{"formula": "V6RhAs", "sg": "Pm-3", "xc": "r²SCAN", "distance between nearest vanadium atoms [Å]": 2.37, "V–As nearest-neighbor distance [Å]": 2.65, "V–Rh nearest-neighbor distance [Å]": 2.65}